Compound	Symmetry	Method	Drude plasma energy ħΩ_p [eV]	r.m.s. Fermi speed [×10⁵ m/s]	ρ<sub>0λ</sub> product [×10⁻¹⁶ Ω m²]	ħω_p,min [eV]	max. plasma freq. [eV]	Product of bulk resistivity and mean free path (ρ<sub>0λ</sub>) along the optimal axis [×10⁻¹⁶ Ω m²]
tetragonal Y<sub>2</sub>RuAl<sub>4</sub>Ge<sub>2</sub>	I4/mmm	r2SCAN meta-GGA	3.35	4.76	21.6	2.75	3.61	18.7
hexagonal Zr<sub>4</sub>BiSbP<sub>2</sub>	P-6m2	r2SCAN meta-GGA	2.37	4.27	42.0	2.09	2.50	36.7
tetragonal BaAg<sub>4</sub>As<sub>3</sub>	P4/mmm	r2SCAN meta-GGA	3.48	6.27	26.5	3.41	3.61	23.5
YbRhB4	Pbam	r2SCAN meta-GGA	1.98	1.90	25.5	1.77	2.18	21.1
orthorhombic Sr<sub>2</sub>FeIr<sub>2</sub>	Immm	r2SCAN meta-GGA	2.88	3.84	26.3	1.83	3.68	16.3
monoclinic Cu<sub>3</sub>Au<sub>2</sub>Si	Cm	r2SCAN meta-GGA	6.49	9.01	11.0	5.85	7.11	9.53
rhombohedral Ti<sub>2</sub>ZnN	R-3m	r2SCAN meta-GGA	3.85	3.46	12.6	3.60	3.97	11.5
monoclinic Ta<sub>2</sub>V<sub>3</sub>B<sub>2</sub>	C2/m	r2SCAN meta-GGA	4.27	3.66	10.4	3.24	4.77	8.32
Ti3Nb3Au2	R32	r2SCAN meta-GGA	2.31	2.55	27.1	2.27	2.33	27.1
Y4Ni3Si	Pmm2	r2SCAN meta-GGA	2.89	3.11	21.0	1.66	3.46	16.0
Ca3Sn2	P4/mbm	r2SCAN meta-GGA	2.19	3.56	43.3	1.13	3.43	20.6
orthorhombic Mg<sub>3</sub>Al<sub>13</sub>	Amm2	r2SCAN meta-GGA	8.59	11.5	8.24	8.48	8.65	8.10
monoclinic Y<sub>3</sub>IrCu<sub>3</sub>	C2/m	r2SCAN meta-GGA	3.07	3.49	19.6	2.42	3.81	12.9
monoclinic Sc<sub>4</sub>Ti<sub>2</sub>Ge<sub>3</sub>N<sub>3</sub>	C2/c	r2SCAN meta-GGA	2.33	3.12	30.8	1.72	2.70	24.9
tetragonal ZnAuTe<sub>2</sub>	I-42d	r2SCAN+rVV10	3.54	4.36	20.0	3.46	3.70	19.8
tetragonal Zr<sub>5</sub>Fe<sub>4</sub>Rh	P4/mmm	r2SCAN meta-GGA	4.09	3.84	13.0	2.48	4.69	10.0